DFT results

compound & space group & case & theory & remark & result \\
\hline
hexagonal GdRu$_3$B$_2$ & No. 191 & - & DFT-r2SCAN & - & Fermi-level DOS projected onto Gd 5d orbitals (per eV per Gd atom) 0.18; Fermi-level DOS projected onto Gd 4f orbitals (per eV per Gd atom) 0.034; Fermi-level DOS projected onto Ru 4d orbitals (per eV per Ru atom) 1.04; Fermi-level DOS projected onto B 2p orbitals (per eV per B atom) 0.13 \\
MnP2O7 & P21/c & - & r²SCAN+U & - & electron density-of-states effective mass 1.3 m₀; electron effective density of states (Nc) at room temperature 3.9e+19 cm⁻³; gap to the next-higher conduction band in the same spin channel 0.14 eV; separation between E$_c$↑ and E$_c$↓ 0.06 eV; m$_h$* 5.9 m₀; valence band DOS mass 6.0 m₀ \\
monoclinic Rb$_2$Cu$_2$ZrSe$_4$ & No. 12 & - & r²SCAN+rVV10 & - & mean net atomic charge of Rb from Bader analysis 0.78 e; mean net atomic charge of Cu from Bader analysis 0.36 e; mean net atomic charge of Zr from Bader analysis 2.03 e; mean net atomic charge of Se from Bader analysis -1.08 e \\
orthorhombic aluminum titanate & No. 58 & - & DFT-r2SCAN & - & static ε$_r$ 34.3 \\
Ti-umbite (K$_2$TiSi$_3$O$_9$·H$_2$O) & - & - & DFT-r2SCAN & - & per-atom electron population of the occupied Si(3p) states 0.9; barycentre of the filled part of the Si 3p band referenced to the valence band edge E$_v$ -4.07 eV; per-atom electron population of the occupied O(2p) states 5.1; barycentre of the filled part of the O 2p band referenced to the valence band edge E$_v$ -2.32 eV \\
tetragonal Mg$_2$HgCdS$_4$ & No. 121 & - & HSE06 with independent particles & - & electronic contribution to the relative permittivity from HSE06 bands at the independent-particle level 4.71; optical absorption coefficient at 193 nm (HSE06 bands) 58.86 per μm \\
hexagonal Hf(10-10)/cubic HfC(100) & - & - & r²SCAN+rVV10 & - & W$_{sep}$ 3.45 J m-2; shortest interatomic distance across the interface 2.25 angstrom; work function difference (film minus the substrate) -0.171 eV \\
(0001) trigonal Cu$_2$VTe$_2$ surface & No. 164 & - & r²SCAN+rVV10 & - & E$_{surf}$ 0.38 J m-2 \\
rhombohedral Sr$_3$Bi$_2$S$_4$Te$_2$ & No. 166 & - & r²SCAN+D3(BJ) & - & electron effective mass 0.22 m₀ \\
tetragonal NaYW$_2$O$_8$ & No. 82 & - & DFT-r2SCAN & - & average QTAIM atomic volume of Na 7.9 Å3; average QTAIM atomic volume of Y 12.2 Å3; average QTAIM atomic volume of W 9.9 Å3; average QTAIM atomic volume of O 13.9 Å3 \\
Ni2FeSe3 & P21/m & - & r²SCAN+rVV10 & - & Fermi-level DOS projected onto Ni 3d orbitals (per eV per Ni atom) 0.83; Fermi-level DOS projected onto Fe 3d orbitals (per eV per Fe atom) 0.43; Fermi-level DOS projected onto Se 4p orbitals (per eV per Se atom) 0.41 \\
tetragonal Nb$_3$B$_2$(110)/P-AuBr(001) & - & - & r²SCAN+rVV10 & this method failed a lab check: work of separation & W$_{sep}$ 2.56 J m-2 \\
orthorhombic NaY(CO$_3$)F$_2$ & No. 62 & - & DFT-r2SCAN & - & r²SCAN bandgap excluding SOC 6.00 eV \\
orthorhombic KNa$_2$LiH$_4$ & No. 63 & - & r²SCAN shifted to the HSE06 gap & - & a-axis refractive index at 589 nm 1.68; refractive index n$_b$ at 589 nm 1.69; refractive index for 589 nm light polarised parallel to the c-axis 1.69 \\
monoclinic Si$_5$S$_6$ & No. 12 & -0.8% axial strain in the [100] direction & PET-OMAD-S (machine-learned potential) & - & cell volume per atom 16.8 Å3/atom \\
tetragonal MgPt$_5$Ge & No. 123 & - & DFT-r2SCAN & - & volume-normalized absorption cross section of a small nanosphere in water (400–700 nm) 12 μm²/μm³; volume-normalized absorption cross section of a small nanosphere in water (700–1350 nm) 4.2 μm²/μm³ \\
(11-20) hexagonal LaHg$_2$ surface & No. 191 & 7.5 Å thick layer & rev-vdW-DF2 & - & theoretical E$_{gap}$ 0.00 eV \\
orthorhombic La$_3$Ni$_3$Si$_2$ & No. 62 & - & DFT-r2SCAN & - & mean net atomic charge of La from Bader analysis 1.23 e; mean net atomic charge of Ni from Bader analysis -0.94 e; mean net atomic charge of Si from Bader analysis -0.45 e \\
tetragonal FrSrAs & No. 129 & - & DFT-HSE06 & - & theoretical E$_g$ (direct) 1.52 eV; theoretical E$_{gap}$ with SO coupling 1.32 eV; theoretical smallest direct gap including spin–orbit coupling (SOC) 1.44 eV \\
Zr3GaC & Cmcm & - & DFT-r2SCAN & - & SC transition temperature (mu star = 0.10) 1.4 K; SC transition temperature (mu star = 0.16) 0.29 K \\
rhombohedral Ag$_4$Bi$_3$InS$_8$ & No. 166 & hole-type charge carriers & HSE06 with spin–orbit coupling & - & S at carrier concentration 1e+18 cm⁻³ and T = 600 K 33 μV K⁻¹; S at carrier concentration 1e+19 cm⁻³ and T = 600 K 117 μV K⁻¹; S at carrier concentration 1e+20 cm⁻³ and T = 600 K 225 μV K⁻¹; S at carrier concentration 1e+21 cm⁻³ and T = 600 K 114 μV K⁻¹ \\
Sn3Ge3Si2 & R3m & - & PET-OMat-S (machine-learned potential) & - & heat of formation 0.15 eV atom⁻¹ \\
rhombohedral MgSb$_2$Te$_4$ & No. 166 & - & r²SCAN+rVV10 & - & heat of formation -0.37 eV atom⁻¹ \\
wurtzite-derived Mg$_2$PN$_3$ & - & - & DFT-HSE06 & - & heat of formation -1.02 eV atom⁻¹ \\